- ZrCoSi2 [R-3m]: r2SCAN lattice parameter along the a axis 3.794 Å, cell length c 13.87 Å, crystal density 5.944 g/cc, average nearest-neighbor distance 2.400 Å
- Li2S2 [P42/mnm]: r2SCAN average QTAIM charge of Li 0.88 e, average QTAIM charge of S -0.88 e
- Y3Mg3PtSi2 [P-62m, hexagonal]: r2SCAN unscreened plasma frequency 2.41 eV, Fermi-surface rms average of vF 3.80 ×10⁵ m/s, ρ·λ 36.8 ×10⁻¹⁶ Ω m², minimum plasma frequency 1.81 eV, ωp,max 3.30 eV, resistivity × MFP along the best axis 23.2 ×10⁻¹⁶ Ω m²
- Fm-3m PbS(110) on P63/mmc SrIn2P2(10-10): r²SCAN+rVV10 with HSE06 band edges hole barrier from PbS into SrIn2P2 -0.927 eV, electron barrier from SrIn2P2 into PbS -1.49 eV
- NaCaAu2As2 [P-3m1]: r2SCAN V/N 23 Å³/atom
- GaAl2N3 [C222, orthorhombic]: PET-OMAD-S (machine-learned potential) Hill-averaged shear modulus GH 109.1 GPa, E_Hill 274.9 GPa, Hill-averaged Poisson ratio 0.259, empirical-model Hv 16.48 GPa, aggregate compressional wave velocity VP 8.886 km/s, transverse wave speed cT in a polycrystalline solid 5.066 km/s
- ZnGa2SiAs4 [I-42m, tetragonal]: r2SCAN phonon frequency ω of the mode with the highest Raman intensity 258 cm⁻¹, area % of the strongest Raman peak 26, scattering efficiency of the strongest Raman line 1100 ×10⁻⁹ per cm per sr, combined scattering efficiency of all Raman-active modes 4300 ×10⁻⁹ per cm per sr, average electronic contribution to the dielectric constant 11.27
- Ba(VO)2(HSeO3)2(SeO3)2 [P2_1/c, monoclinic]: r²SCAN+U stiffness matrix element C11 108 GPa, stiffness matrix element C12 21.5 GPa, stiffness matrix element C13 31.2 GPa, stiffness matrix element C22 56.4 GPa, stiffness matrix element C23 22.7 GPa, stiffness matrix element C33 121 GPa
- Ni2AuSn4 [R-3m, rhombohedral], Li dopant on an Au site, substitution level 1/4: HSE06 substitution energy 0.0 eV
- Tl4WF7 [C2/m, monoclinic]: r²SCAN+U first-neighbor distance r(W–F) 2.06 Å, first-neighbor distance r(Tl–F) 2.38 Å
- Na2TiN2 [P-3m1, trigonal], constrained to the Cu2TiN2 lattice: HISS (remark: doubtful: the result may have an error that comes from the set-up or the analysis) bulk modulus B 140 GPa
- RbInPo2 [I4/mcm, tetragonal]: r²SCAN+rVV10 shifted to the HSE06 gap theoretical E_onset − Eg 0.64 eV, direct absorption edge (α = 10 μm⁻¹) 2.30 eV, direct optical absorption coefficient α at λ = 589 nm 3.4 per μm, ideal solar cell efficiency for a 0.5 μm thick absorber with direct absorption only 14.3 %